Within DFT-r2SCAN, In3Y9O2 in P-3m1, no. 164 is found to have a cell volume V (Z = 1) of 335.7 Å³.

ordered Ba0.5Sr0.5HgSb in P-3m1, no. 164 was studied in PET-OMAD-S (machine-learned potential), where its unit cell volume equals 184.8 Å³ and its number of atoms in the cell equals 6.

Na6Be8O11 in P-1 was studied in DFT-r2SCAN, where its volume of the unit cell equals 256.8 Å³, its number of atoms in the cell equals 25 and its volume per atom equals 10.27 Å³.

Within non-SCC DFTB (tight binding), SiO2 in P2_1, no. 4 is found to have a unit cell volume (12 atoms) of 166.9 Å³.

Al2Ga2N3As in Cm, no. 8 was studied in PET-OMat-S (machine-learned potential), where its conventional cell volume (Z = 2) equals 222.5 Å³.

Ti6Cd2LiC3 in Cm, no. 8 was studied in DFT-PBEsol, where its volume of the conventional unit cell (Z = 2) equals 348.1 Å³ and its volume per atom equals 14.50 Å³.

BiZnAu in Cmcm, no. 63 was studied in r²SCAN+rVV10, where its volume of the conventional unit cell (Z = 4) equals 266.3 Å³ and its volume per atom equals 22.19 Å³.

Within PET-OMAD-S (machine-learned potential), NbTl2CsTe4 in I-42m, no. 121 is found to have a cell volume V of 605.1 Å³ and a number of formula units Z of 2.

Within r²SCAN+rVV10, Sr2SnP2 in Pnma is found to have a cell volume V (Z = 4) of 598.0 Å³.

Lu2Ba3O6 in I4/mmm, no. 139 was studied in DFT-r2SCAN, where its cell volume V (Z = 2) equals 395.6 Å³ and its volume per atom equals 17.98 Å³.

Zr2Te3SeCl4 in Cm, no. 8 was studied in rVV10, where its unit cell volume (20 atoms) equals 566.2 Å³.

Co2EuAs2 in I4/mmm, no. 139 was studied in DFT-r2SCAN, where its unit-cell volume equals 168.2 Å³ and its number of atoms in the cell equals 10.

Si3GeSn2 in Cm, no. 8 was studied in DFT (LDA), where its cell volume V (Z = 2) equals 285.1 Å³ and its volume per atom equals 23.76 Å³.

Within DFT-r2SCAN, NiPdSi2 in P21 is found to have a cell volume of 101.7 Å³ and a number of formula units Z of 2.

Within DFT-r2SCAN, NbYB4 in Immm, no. 71 is found to have a conventional cell volume (Z = 2) of 125.3 Å³.

L12 TiZn3 in Pm-3m was studied in DFT-PBE, where its conventional cell volume equals 60.27 Å³, its number of formula units Z equals 1 and its volume per atom equals 15.07 Å³.